DFT results

When the L12 TiNi₃(111) surface [Pm3̄m] (d_slab = 6.2 Å) is calculated with DFT (r2SCAN), the surface energy is 2.41 J/m².
We ran DFT-PBE on the γ-MoNi₃(100) surface (d_slab = 4.2 Å) and found that its surface energy is 2.14 J/m².
When the Mg₄SiGe(112̄0) surface [R3̄m] (d_slab = 6.8 Å) is calculated with PET-OMat-S (machine-learned potential), the surface energy is 0.79 J/m².
We ran DFT-PBEsol on the L10 AuCu(110) surface (d_slab = 4.0 Å) (remark: doubtful: it includes the strain energy of another functional's geometry) and found that its surface energy is 1.45 J/m².
We ran DFT (r2SCAN) on the Zr₃Be₄H(001) surface [Imm2] and found that its surface energy is 1.73 J/m².
We ran MS2 on the Ga₃PAsSb(112̄0) surface [P3m1] (d_slab = 8.1 Å) (remark: doubtful: it includes the strain energy of another functional's geometry) and found that its surface energy is 0.60 J/m².
We ran DFT-PBE on the BaAuBi(210) surface [F4̄3m] (remark: perhaps lowered by a distortion) and found that its surface energy is 0.38 J/m².
We ran DFT-PBE on the Sr₃Pb(110) surface [Pm3̄m] (another cut of the same face) and found that its surface energy is 0.59 J/m².